{"formula": "orthorhombic Be13Cu2Te14(071) surface", "sg": "P2221, orthorhombic", "xc": "r²SCAN+rVV10", "surface energy σ [J/m^2]": 0.57}
{"formula": "orthorhombic YTe2Se", "sg": "Cmcm, orthorhombic", "xc": "r²SCAN+rVV10", "L* value": 80, "color coordinate a*": 7, "CIE b*": 21, "CIELAB chroma C*": 22}
{"formula": "SrGaUO5", "sg": "C2/c", "xc": "r²SCAN+U", "⟨V_Bader⟩(Sr) [Å³]": 17.9, "⟨V_Bader⟩(Ga) [Å³]": 9.2, "⟨V_Bader⟩(U) [Å³]": 15.3, "⟨V_Bader⟩(O) [Å³]": 16.1}
{"formula": "tetragonal SnBa2GeO6", "sg": "P4/mmm, tetragonal", "case": "at the lattice parameters of Ba2SnPbO6", "xc": "r²SCAN+rVV10", "density of electronic states g(E) within roughly 0.2 eV on either side of the Fermi level [states/eV per atom]": 0.243}
{"formula": "triclinic C10H6CuN6O8", "sg": "P-1, triclinic", "xc": "r²SCAN+rVV10", "calculated Eg^dir [eV]": 1.55}
{"formula": "tetragonal InAu2Ca", "sg": "I4/mmm, tetragonal", "xc": "r2SCAN", "cell volume per atom [Å3/atom]": 21.3}
{"formula": "orthorhombic Zn3Ti2Hf3", "sg": "Immm, orthorhombic", "xc": "r2SCAN", "44 component of the elastic stiffness tensor in Voigt notation [GPa]": 25.1, "55 component of the elastic stiffness tensor in Voigt notation [GPa]": 85.6, "66 component of the elastic stiffness tensor in Voigt notation [GPa]": 83.9}
{"formula": "tetragonal Al2Fe3", "sg": "I41/amd, tetragonal", "xc": "r2SCAN", "theoretical density [g/cm^3]": 5.92, "cohesive energy [eV/atom]": 4.42, "N(EF) [per eV per atom]": 0.429}
{"formula": "monoclinic Bi2Sn2Sr", "sg": "P21/m, monoclinic", "xc": "r²SCAN+rVV10", "ε2^inter(3 eV)": 13, "ε2^inter(5 eV)": 5.1}
{"formula": "FeGa2Te4", "sg": "P-42m", "xc": "PBEsol", "remark": "not the ground state", "K0 [GPa]": 36}
{"formula": "triclinic La2Si2O7", "sg": "P1, triclinic", "case": "Si interstitial", "xc": "r²SCAN with HSE06 band edges", "remark": "further charges may be stable", "number of unpaired spins in charge state +4": 0.00, "number of unpaired spins in charge state +2": 0.00, "number of unpaired spins in charge state +1": 1, "number of unpaired spins in charge state 0": 0.00}
{"formula": "orthorhombic SnTiO4", "sg": "P212121, orthorhombic", "xc": "HSE06", "cell volume per atom [Å3/atom]": 11.6}
{"formula": "orthorhombic Ga3LaSrO7", "sg": "Cmm2, orthorhombic", "case": "T = 300 K", "xc": "r2SCAN", "grain-interior phonon thermal conductivity parallel to a at 100 nm grain size [W/(m·K)]": 1.5, "lattice contribution to the thermal conductivity along b within one grain of size 100 nm [W/(m·K)]": 1.4, "lattice contribution to the thermal conductivity along c within one grain of size 100 nm [W/(m·K)]": 1.2}
{"formula": "monoclinic TiCoY2O6", "sg": "P21/c, monoclinic", "xc": "r²SCAN+U", "shear modulus μ [GPa]": 81.8, "elastic modulus [GPa]": 214, "Poisson's ratio": 0.31, "theoretical density [g/cm^3]": 5.55, "inverse volume compressibility [GPa]": 183, "universal anisotropy factor AU": 0.20}
{"formula": "rhombohedral PbLu2Cl2", "sg": "R-3m, rhombohedral", "xc": "rVV10", "density of electronic states g(E) within roughly 0.2 eV on either side of the Fermi level [states/eV per atom]": 0.237, "VRH shear modulus G [GPa]": 13.66, "polycrystalline Young's modulus (Hill) [GPa]": 35.14, "single-crystal elastic constant C11 [GPa]": 54.14, "single-crystal elastic constant C12 [GPa]": 20.88, "single-crystal elastic constant C13 [GPa]": 17.45}
{"formula": "Al0.625Ga0.375P/GaP on GaP(001)", "xc": "HSE06 + SOC", "ΔEc (GaP relative to Al0.625Ga0.375P) [eV]": 0.376, "ΔEv (Al0.625Ga0.375P relative to GaP) [eV]": -0.363, "calculated bandgap of Al0.625Ga0.375P [eV]": 2.206, "calculated bandgap of GaP [eV]": 2.218}
{"formula": "rhombohedral Re2CoBa4O12", "sg": "R-3m, rhombohedral", "case": "T = 300 K", "xc": "r²SCAN+U", "100 × F_cubic/F_harmonic at classical thermal displacements": 16, "percent of heat-carrying phonon scattering due to four-phonon processes": 7, "Wigner coherence term as a percentage of total κL": 12}
{"formula": "rhombohedral Nb15Ba2O32", "sg": "R-3, rhombohedral", "xc": "r2SCAN", "net magnetic moment μ [Bohr magnetons per atom]": 0.02}
{"formula": "rhombohedral AlPtSr2O6", "sg": "R-3m, rhombohedral", "xc": "r2SCAN", "free-carrier plasma frequency [eV]": 1.41, "√⟨v_F²⟩ [×10⁵ m/s]": 2.35, "figure of merit ρ0λ [×10⁻¹⁶ Ω m²]": 60.9, "min. plasma freq. [eV]": 0.18, "highest plasma frequency ωp in any direction [eV]": 1.73, "best-axis ρλ [×10⁻¹⁶ Ω m²]": 40.9}
{"formula": "monoclinic AlGaP2", "sg": "C2/m, monoclinic", "case": "at 2 gigapascals", "xc": "GFN1-xTB (tight binding)", "cell volume per atom [Å3/atom]": 22.3}
{"formula": "orthorhombic Sn2FeZn2MgO8", "sg": "P2221, orthorhombic", "xc": "r²SCAN+U", "cell volume per atom [Å3/atom]": 11.6}
{"formula": "orthorhombic MnK2Se2", "sg": "Ibam, orthorhombic", "xc": "HSE06", "optical permittivity ε_opt": 3.81, "refractive index (RI)": 1.95, "double refraction": 0.158, "sub-gap reflectivity R": 0.104, "αel [Å³ per formula unit]": 17.0}
{"formula": "trigonal PtLaSb", "sg": "P3m1, trigonal", "xc": "HSE06", "calculated band-gap energy [eV]": 0.00}
{"formula": "cubic RuNi4Nb", "sg": "F-43m, cubic", "xc": "r2SCAN", "K0 [GPa]": 244}